Crystal, Symmetry, Case, Method, Remark, Result
KZn4P3, R-3m, electrons, r2SCAN with spin–orbit coupling, "The undoped crystal's own electrons and holes change the coefficient by 10 μV/K or more up to 10¹⁸ per cm³ at 600 K and up to 10¹⁹ at 900 K, and the second set's often at heavier doping and lower temperature too. Those values hang on the gap, and on giving electrons and holes the same relaxation time. r2SCAN usually makes a gap too narrow. HSE06 gives these bands a gap of 1.17 eV", maximum power factor divided by relaxation time at 300 K 34 ×10¹⁰ W/(m K² s); maximum power factor divided by relaxation time at 600 K 65 ×10¹⁰ W/(m K² s); maximum power factor divided by relaxation time at 900 K 91 ×10¹⁰ W/(m K² s)
tetragonal Ti4AlSi7, "I-4m2, No. 119", -, the RPA on formation and cohesion (on r2SCAN's orbitals), -, cohesive energy in the random-phase approximation 4.89 eV per atom
rhombohedral Mg2ZnAl3, "R-3m, No. 166", -, DFT (r2SCAN), -, Mg-site Vzz -0.37 ×10²¹ V/m²; EFG asymmetry parameter η at the Mg site 0.00; magnitude of CQ(Mg) 1.79 MHz; highest ν_NQR(Mg) 0.538 MHz; Zn-site Vzz -1.98 ×10²¹ V/m²; EFG asymmetry parameter η at the Zn site 0.00
rhombohedral PbNiF6, "R-3, No. 148", -, r2SCAN+U, -, magnitude of the Ni spin magnetic moment with spin-orbit coupling 1.74 μ_B
cubic Ba2CaPtO6, "Fm-3m, No. 225", -, hybrid DFT (HSE06), -, maximum absolute local magnetic moment on Pt (atomic-sphere integration) 0.69 μ_B; maximum absolute local magnetic moment on O (atomic-sphere integration) 0.16 μ_B
Ni2GeSi, P21/m, "neutral Si vacancy, Si-rich", DFT (r2SCAN), -, unrelaxed defect formation energy 2.29 eV
triclinic FeSi4As4, "P1, No. 1", -, DFT (r2SCAN), -, cell volume per atom 17.9 Å³/atom
monoclinic ordered Hf0.75Zr0.25O2, "P2/m, No. 10", -, PET-OMat-S (machine-learned potential), -, bulk modulus 207 GPa
monoclinic MgZnIn, "C2/m, No. 12", -, DFT (PBEsol), -, E_f -0.06 eV per atom
"monoclinic HfSe3(10-1) on top of tetragonal CuGaS2(110), coincidence cell 2", -, -, r2SCAN+rVV10, -, work of separation 0.510 J m-2; shortest interfacial contact distance 2.44 angstrom; interface dipole potential 0.191 eV
monoclinic ZrTi2WC4, "C2/m, No. 12", -, vdW-DF-cx, -, average DOS within approximately ±0.2 eV of the Fermi level 0.317 states/eV per atom
LiAgC2, P-6m2, -, hybrid DFT (HSE06), -, calculated bandgap energy 2.14 eV